Calculated properties

## SnGe2Te3 in No. 71
r2SCAN+rVV10 results
density of states at the Fermi level with spin-orbit coupling: 0.004 per eV per atom